DFT results

beta-Si3N4, substitutional phosphorus on the silicon site paired with substitutional carbon on the nitrogen site
functional: HSE06
transition level ε(+2/+1) measured from the VBM: 0.36 eV
transition level ε(+2/+1) measured down from the CBM: 5.42 eV
transition level ε(+1/0) measured from the VBM: 1.02 eV
transition level ε(+1/0) measured down from the CBM: 4.76 eV
transition level ε(0/−2) measured from the VBM: 4.81 eV
transition level ε(0/−2) measured down from the CBM: 0.96 eV

monoclinic ordered CuGaTe1.5S0.5 in C2, gallium antisite on the copper site
functional: r²SCAN+rVV10 with HSE06 band edges
remark: further charges may be stable
transition level ε(+2/0) measured from the VBM: 0.84 eV
transition level ε(+2/0) measured down from the CBM: 0.64 eV

hexagonal ZnO in P6_3mc, vacancy on the oxygen sublattice, 2b site (1/3, 2/3, 0.29)
functional: DD-RSH-CAM
remark: further charges may be stable
transition level ε(+2/0) measured from the VBM: 2.63 eV
transition level ε(+2/0) measured down from the CBM: 1.15 eV

alpha-Al2O3, copper interstitial
functional: PBE0
remark: the host may rearrange around Cu_i(-1)
transition level ε(+1/−1) measured from the VBM: 7.62 eV

m-HfO2, substitutional sulfur on the oxygen site paired with substitutional lanthanum on the hafnium site
functional: HSE06
remark: La_Hf–S_O(+5) may not be converged; the host may rearrange around La_Hf–S_O(+3); the host may rearrange around La_Hf–S_O(+5); a level of La_Hf–S_O may be missing
transition level ε(+5/+3) measured from the VBM: 1.15 eV
transition level ε(+5/+3) measured down from the CBM: 4.54 eV

orthorhombic TeO2 in Fdd2, substitutional chlorine on the oxygen site
functional: HSE06
transition level ε(+1/0) measured from the VBM: 2.93 eV
transition level ε(+1/0) measured down from the CBM: 1.47 eV
transition level ε(0/−1) measured from the VBM: 2.94 eV
transition level ε(0/−1) measured down from the CBM: 1.46 eV

monoclinic ZrO2 in P2_1/c, vacancy on the oxygen sublattice, on the 4e position, fractional coordinates 0.43, 0.17, 0.66
functional: HSE06
remark: further charges may be stable
transition level ε(+2/+1) measured from the VBM: 3.65 eV
transition level ε(+2/+1) measured down from the CBM: 1.56 eV
transition level ε(+1/0) measured from the VBM: 4.13 eV
transition level ε(+1/0) measured down from the CBM: 1.08 eV

wurtzite GaAs, substitutional carbon on the arsenic site
functional: r²SCAN with HSE06 band edges
transition level ε(0/−1) measured from the VBM: 0.04 eV
transition level ε(0/−1) measured down from the CBM: 1.31 eV
lab value: GaAs (F-43m): defect level above the valence band = 27 meV, or 0.027 eV (for C, acceptor, As site); GaAs (cubic, F-43m): defect level above the valence band = 26 meV, or 0.026 eV (for C, 298 K, acceptor)

monoclinic Cu2HgSiSe3S in Cm, substitutional fluorine on the sulfur site
functional: r²SCAN with HSE06 band edges
transition level ε(+1/0) measured from the VBM: 1.07 eV
transition level ε(+1/0) measured down from the CBM: 0.01 eV

ZnSnP14 in Pnma, C on P's site, site 8d at 0.02 0.58 0.85
functional: r²SCAN with HSE06 band edges
transition level ε(0/−1) measured from the VBM: 0.45 eV
transition level ε(0/−1) measured down from the CBM: 1.44 eV

BaGa(BO3)F2 in P63/m, Si on B's site
functional: DD-RSH-CAM
transition level ε(+1/−1) measured from the VBM: 7.85 eV
transition level ε(+1/−1) measured down from the CBM: 1.84 eV

orthorhombic BaMgTe2 in Pnma, hydrogen interstitial
functional: DD-RSH-CAM
transition level ε(+1/−1) measured from the VBM: 1.07 eV
transition level ε(+1/−1) measured down from the CBM: 1.20 eV

monoclinic LiPrO2 in P2_1/c, vacancy on the praseodymium sublattice
functional: HSE06
remark: further charges may be stable; 4f levels left out
transition level ε(+1/−1) measured from the VBM: 0.98 eV
transition level ε(+1/−1) measured down from the CBM: 3.98 eV
transition level ε(−1/−3) measured from the VBM: 1.18 eV
transition level ε(−1/−3) measured down from the CBM: 3.77 eV

orthorhombic Sc2W3O12 in Pbcn, substitutional chlorine on the oxygen site, 8d: 0.17, 0.36, 0.2
functional: HSE06
transition level ε(+1/0) measured from the VBM: 4.15 eV
transition level ε(+1/0) measured down from the CBM: 1.60 eV
transition level ε(0/−1) measured from the VBM: 5.36 eV
transition level ε(0/−1) measured down from the CBM: 0.39 eV

monoclinic CaGeSiO5 in C2/c, silicon antisite on the germanium site
functional: r²SCAN with HSE06 band edges
transition level ε(+1/0) measured from the VBM: 1.22 eV
transition level ε(+1/0) measured down from the CBM: 4.50 eV

LiBO2 in I-42d, Gd on Li's site
functional: r²SCAN with HSE06 band edges
remark: 4f levels left out
transition level ε(−2/−3) measured from the VBM: 8.63 eV
transition level ε(−2/−3) measured down from the CBM: 0.59 eV
transition level ε(−3/−4) measured from the VBM: 9.06 eV
transition level ε(−3/−4) measured down from the CBM: 0.15 eV

monoclinic Sr3Ga2P4 in C2/c, vacancy on the strontium sublattice, Wyck. 8f, x/a = 0.12, y/b = 0.37, z/c = 0.54
functional: HSE06
remark: further charges may be stable
transition level ε(+2/−2) measured from the VBM: 0.17 eV
transition level ε(+2/−2) measured down from the CBM: 1.60 eV

α-Ge3N4, substitutional carbon on the nitrogen site, position 2a, x/a = 0, y/b = 0, z/c = 0.3
functional: r²SCAN with HSE06 band edges
transition level ε(+1/0) measured from the VBM: 1.69 eV
transition level ε(+1/0) measured down from the CBM: 2.10 eV
transition level ε(0/−1) measured from the VBM: 2.27 eV
transition level ε(0/−1) measured down from the CBM: 1.53 eV

chalcopyrite CuBSe2 in I-42d, native copper interstitial
functional: r²SCAN with HSE06 band edges
transition level ε(+1/−1) measured from the VBM: 1.79 eV
transition level ε(+1/−1) measured down from the CBM: 0.60 eV
transition level ε(−1/−2) measured from the VBM: 2.25 eV
transition level ε(−1/−2) measured down from the CBM: 0.14 eV

rhombohedral LaMg3Bi3 in R-3, substitutional zirconium on the lanthanum site
functional: r²SCAN+rVV10 with HSE06 band edges
remark: further charges may be stable
transition level ε(+1/0) measured from the VBM: 0.49 eV
transition level ε(+1/0) measured down from the CBM: 0.55 eV
transition level ε(0/−1) measured from the VBM: 0.87 eV
transition level ε(0/−1) measured down from the CBM: 0.17 eV

tetragonal AgGaSiS4 in I-4, vacancy on the gallium sublattice
functional: r²SCAN with HSE06 band edges
remark: further charges may be stable
transition level ε(−1/−2) measured from the VBM: 1.49 eV
transition level ε(−1/−2) measured down from the CBM: 2.07 eV
transition level ε(−2/−3) measured from the VBM: 2.08 eV
transition level ε(−2/−3) measured down from the CBM: 1.47 eV

monoclinic InTa(PO4)2(SO4) in Cc, substitutional magnesium on the indium site
functional: DD-RSH-CAM
remark: further charges may be stable
transition level ε(0/−1) measured from the VBM: 2.96 eV
transition level ε(0/−1) measured down from the CBM: 4.61 eV

tetragonal Li2CaGeO4 in I-42m, substitutional nickel on the lithium site
functional: r²SCAN with HSE06 band edges
transition level ε(+2/+1) measured from the VBM: 0.88 eV
transition level ε(+2/+1) measured down from the CBM: 5.30 eV
transition level ε(+1/0) measured from the VBM: 3.56 eV
transition level ε(+1/0) measured down from the CBM: 2.61 eV
transition level ε(−2/−3) measured from the VBM: 6.00 eV

Li2Pt(IO3)6 in P3, interstitial Pt
functional: DD-RSH-CAM
remark: further charges may be stable
transition level ε(+1/0) measured from the VBM: 4.07 eV
transition level ε(+1/0) measured down from the CBM: 0.84 eV

cubic Sc2O3 in Ia-3, sodium interstitial
functional: r²SCAN with HSE06 band edges
remark: further charges may be stable
transition level ε(+1/0) measured from the VBM: 4.92 eV
transition level ε(+1/0) measured down from the CBM: 0.77 eV

quartz (SiO2) in P3_221, copper interstitial paired with substitutional hafnium on the silicon site
functional: r2SCAN
remark: the host may rearrange around Hf_Si–Cu_i(-1)
transition level ε(+1/−1) measured from the VBM: 4.58 eV

8H-SiC in P6_3mc, substitutional aluminum on the silicon site, 2b site (1/3, 2/3, 0.75)
functional: DD-RSH-CAM
remark: further charges may be stable
transition level ε(0/−1) measured from the VBM: 0.73 eV
transition level ε(0/−1) measured down from the CBM: 2.16 eV
lab value: SiC (4H, P63mc): defect level above the valence band = 190 meV, or 0.19 eV (for Al, shallow acceptor), defect level above the valence band = 200 meV (for Al, shallow acceptor)

rock salt SrO in Fm-3m, hydrogen interstitial
functional: HSE06
transition level ε(+1/−1) measured from the VBM: 3.47 eV
transition level ε(+1/−1) measured down from the CBM: 1.33 eV

monoclinic CuNbO3 in C2/m, substitutional nickel on the niobium site, 4h site at (0, 0.2, 0.5)
functional: DD-RSH-CAM
transition level ε(−2/−3) measured from the VBM: 1.39 eV
transition level ε(−2/−3) measured down from the CBM: 1.73 eV

monoclinic Ag3BiCd2O6 in C2/m, vacancy on the bismuth sublattice
functional: HSE06
transition level ε(+1/0) measured from the VBM: 0.06 eV
transition level ε(+1/0) measured down from the CBM: 0.70 eV

h-BN, substitutional magnesium on the boron site paired with a boron antisite on the nitrogen site
functional: r2SCAN
remark: B_N–Mg_B(+3) may not be converged
transition level ε(+3/+2) measured from the VBM: 0.81 eV

orthorhombic ordered Hg0.25Zn0.75Te in Pmn2_1, substitutional lithium on the zinc site, 4b position, fractional coordinates 0.25, 0.34, 0.49
functional: r²SCAN+rVV10 with HSE06 band edges
transition level ε(0/−1) measured from the VBM: 0.05 eV
transition level ε(0/−1) measured down from the CBM: 1.59 eV